Computed values

At the DFT-HSE06 level, As$_2$Ga$_3$P in P$\bar{3}$m1 shows an electronic density of states near the Fermi level (within about 0.2 eV) of 0.372 states/eV per atom.
According to DFT-r2SCAN, LaNiPtAl in R3m has a reflectivity at 450 nm of 52 %, a reflectivity at 550 nm of 62 %, a reflectivity at 633 nm of 62 % and a reflectivity at 650 nm of 62 %.